Formula	Symmetry	System	Method	Remark	Result	lab value
tetragonal Sc4HfN4	#87	-	r²SCAN	-	energy above hull 58 meV/atom; cohesive energy 6.52 eV/atom; states at Fermi level 0.26 per eV per atom; unenhanced Sommerfeld coefficient 5.58 mJ/(mol K²); density 5.97 g/cm³; formation energy with spin-orbit coupling -1.896 eV/atom	-
orthorhombic WCoPt	#44	-	PBEsol+DMFT	-	electronic heat capacity coefficient γ 7.398 mJ/(mol K²)	-
trigonal NiPt3Ag2	#164	-	r²SCAN	-	energy above hull 15 meV/atom; cohesive energy 4.66 eV/atom; states at Fermi level 0.56 per eV per atom; unenhanced Sommerfeld coefficient 7.98 mJ/(mol K²); density 15.65 g/cm³; formation energy with spin-orbit coupling -0.069 eV/atom	-
kotulskite (PdTe)	-	-	r²SCAN	-	heat capacity at constant pressure at 300 K 51.2 J/(mol K); specific heat at 300 K 0.219 J/(g K); electrons part of heat capacity 0.8 J/(mol K)	heat capacity 12.261 cal/(mol K) (298 K)
K2PdVS4	Fddd	-	r²SCAN+rVV10	-	energy above hull 82 meV/atom; cohesive energy 4.02 eV/atom; states at Fermi level 0.54 per eV per atom; unenhanced Sommerfeld coefficient 10.24 mJ/(mol K²); density 3.13 g/cm³	-
LaFeN2	P3121	-	r²SCAN	-	isochoric heat capacity (50 K) 14.8 J/(mol K); isochoric heat capacity (100 K) 37.6 J/(mol K); isochoric heat capacity (200 K) 66.8 J/(mol K); isochoric heat capacity (298 K) 80.4 J/(mol K); isochoric heat capacity (600 K) 93.6 J/(mol K); isochoric heat capacity (1000 K) 97.6 J/(mol K)	-
Y7Ga3N2	Cmmm	-	r²SCAN	-	energy above hull 77 meV/atom; cohesive energy 4.90 eV/atom; states at Fermi level 0.35 per eV per atom; unenhanced Sommerfeld coefficient 9.7 mJ/(mol K²); density 5.44 g/cm³	-
orthorhombic TiSi	#63	-	r²SCAN	-	isochoric heat capacity (50 K) 3.0 J/(mol K); isochoric heat capacity (100 K) 15.8 J/(mol K); isochoric heat capacity (200 K) 34.4 J/(mol K); isochoric heat capacity (298 K) 41.8 J/(mol K); isochoric heat capacity (600 K) 47.6 J/(mol K); isochoric heat capacity (1000 K) 49.0 J/(mol K)	TiSi (Pnma): heat capacity 45.4 J/(mol K) (298 K)
monoclinic PmYU2P4	#10	-	r²SCAN	-	energy above hull 0.0 meV/atom; states at Fermi level 0.32 per eV per atom; unenhanced Sommerfeld coefficient 6.08 mJ/(mol K²); density 7.38 g/cm³; net moment without 4f moments 0.00 μB per formula unit	-
orthorhombic TaSe3	#59	-	r²SCAN+rVV10	-	energy above hull 89 meV/atom; cohesive energy 4.78 eV/atom; states at Fermi level 0.37 per eV per atom; unenhanced Sommerfeld coefficient 3.44 mJ/(mol K²); density 7.63 g/cm³; formation energy with spin-orbit coupling -0.673 eV/atom	-
rhombohedral V2Ru3Si2	#160	-	r²SCAN	-	energy above hull 49 meV/atom; cohesive energy 5.96 eV/atom; states at Fermi level 0.03 per eV per atom; unenhanced Sommerfeld coefficient 0.49 mJ/(mol K²); density 7.89 g/cm³	-
rhombohedral VCo3	#166	-	PBEsol+DMFT	-	electronic heat capacity coefficient γ 10.468 mJ/(mol K²)	-
YPd3Sb2	C2/m	-	r²SCAN	-	energy above hull 62 meV/atom; cohesive energy 4.37 eV/atom; states at Fermi level 0.35 per eV per atom; unenhanced Sommerfeld coefficient 4.92 mJ/(mol K²); density 8.88 g/cm³; formation energy with spin-orbit coupling -0.777 eV/atom	-
hexagonal Ca2Cu2SbP	#187	-	r²SCAN	-	energy above hull 64 meV/atom; cohesive energy 3.81 eV/atom; states at Fermi level 0.07 per eV per atom; unenhanced Sommerfeld coefficient 1.02 mJ/(mol K²); density 4.76 g/cm³; formation energy with spin-orbit coupling -0.830 eV/atom	-
orthorhombic Y3BSe2	#70	-	r²SCAN	-	energy above hull 15 meV/atom; cohesive energy 5.50 eV/atom; states at Fermi level 0.16 per eV per atom; unenhanced Sommerfeld coefficient 2.28 mJ/(mol K²); density 5.31 g/cm³	-
orthorhombic Sc5HfAl6	#71	-	r²SCAN	-	energy above hull 47 meV/atom; cohesive energy 4.44 eV/atom; states at Fermi level 0.45 per eV per atom; unenhanced Sommerfeld coefficient 12.6 mJ/(mol K²); density 4.12 g/cm³; formation energy with spin-orbit coupling -0.431 eV/atom	-
Bi2O3-PbO glass (molar ratio 40.8:59.2)	-	-	r²SCAN+rVV10	a learned potential made the glass	vibrational entropy at 300 K 3.90 k_B per atom; zero-point energy 44.6 meV/atom	-
tetragonal ZrTe4	#124	-	r²SCAN	-	lowest optical phonon at the zone centre (negative if imaginary) 57.38 cm⁻¹; mean linear thermal expansion coefficient at 300 K 12.50 10⁻⁶/K; mean Grüneisen parameter at 300 K 0.832; heat capacity at constant pressure at 300 K 123.15 J/(mol K); entropy at 298.15 K 214.60 J/(mol K)	-
monoclinic CaW3O9	#11	-	r²SCAN+U	-	energy above hull 19 meV/atom; states at Fermi level 0.11 per eV per atom; unenhanced Sommerfeld coefficient 3.4 mJ/(mol K²); density 7.50 g/cm³; states at Fermi level with spin-orbit coupling 0.12 per eV per atom	-
glassy Fe45Al20Co20B15	-	-	r²SCAN	a learned potential made the glass	vibrational entropy at 300 K 2.95 k_B per atom; zero-point energy 49.1 meV/atom	-
monoclinic FeAu3O6	#12	-	r²SCAN+U	-	vibrational entropy (50 K) 19 J/(mol K); vibrational entropy (100 K) 63 J/(mol K); vibrational entropy (200 K) 146 J/(mol K); vibrational entropy (298 K) 214 J/(mol K); vibrational entropy (600 K) 363 J/(mol K); vibrational entropy (1000 K) 484 J/(mol K)	-
cubic GdCu4Tl	#216	-	r²SCAN	-	energy above hull 8 meV/atom; cohesive energy 3.78 eV/atom; states at Fermi level 0.01 per eV per atom; unenhanced Sommerfeld coefficient 0.12 mJ/(mol K²); density 10.77 g/cm³	-
C54 TiGe2	Fddd	-	r²SCAN	-	heat capacity at constant pressure at 300 K 71.7 J/(mol K); specific heat at 300 K 0.372 J/(g K); electrons part of heat capacity 0.6 J/(mol K)	-
MgRhAg2	P4/mmm	-	r²SCAN	-	energy above hull 97 meV/atom; cohesive energy 3.36 eV/atom; states at Fermi level 0.45 per eV per atom; unenhanced Sommerfeld coefficient 4.24 mJ/(mol K²); density 8.83 g/cm³	-
orthorhombic La2Au2Si3	#63	-	r²SCAN	-	energy above hull 88 meV/atom; cohesive energy 4.86 eV/atom; states at Fermi level 0.24 per eV per atom; unenhanced Sommerfeld coefficient 4.06 mJ/(mol K²); density 8.45 g/cm³; formation energy with spin-orbit coupling -0.768 eV/atom	-
cubic Ti8V3CrIr4	#221	-	PBEsol+DMFT	-	electronic heat capacity coefficient γ 84.74 mJ/(mol K²)	-
tetragonal Ti2GeAsTe2	#115	constrained to the Ti2SiAsTe2 lattice	PBEsol+DMFT	-	electronic heat capacity coefficient γ 6.156 mJ/(mol K²)	-
tetragonal Hf2VMoGa2	#115	-	PBEsol+DMFT	-	electronic heat capacity coefficient γ 9.216 mJ/(mol K²)	-
AlSi8S	P-3m1	-	r²SCAN+rVV10, harmonic	-	ratio of the lowest phonon gap's upper edge to its lower (1 if there is no gap) by r2SCAN 1; zero-point energy by r2SCAN 60.2 meV per atom; vibrational entropy at 298 K by r2SCAN 202 J/(mol K)	-
monoclinic CuInZrS3	#11	-	r²SCAN	-	vibrational entropy (50 K) 36.6 J/(mol K); vibrational entropy (100 K) 84.6 J/(mol K); vibrational entropy (200 K) 162.6 J/(mol K); vibrational entropy (298 K) 216.0 J/(mol K); vibrational entropy (600 K) 316.8 J/(mol K); vibrational entropy (1000 K) 392.4 J/(mol K)	-
orthorhombic TaNiTe5	#63	-	r²SCAN+rVV10	-	energy above hull 0.0 meV/atom; cohesive energy 4.01 eV/atom; states at Fermi level 0.27 per eV per atom; unenhanced Sommerfeld coefficient 4.41 mJ/(mol K²); density 7.80 g/cm³; formation energy with spin-orbit coupling -0.322 eV/atom	-
GeSiC2	R3m	-	PET-OMAD-S (machine-learned potential)	-	entropy at 298.15 K 45.56 J/(mol K)	-